First-principles data

When NbPd₆Au₅ [Cmmm, #65] is calculated with r²SCAN, the distance to the convex hull is 0.0 meV atom⁻¹, the cohesive energy per atom is 4.25 eV/atom, the DOS at E_F is 0.31 per eV per atom, the bare Sommerfeld coefficient is 8.9 mJ/(mol K²), the volumetric mass density is 14.76 g/cm3 and the E_form (SOC) is -0.249 eV/atom.